First-principles data

Ga7P4Sb3 [R3m] by PET-OMAD-S (machine-learned potential) → lowest Γ-point phonon frequency excluding acoustic modes (imaginary reported as negative) 29.31 cm^-1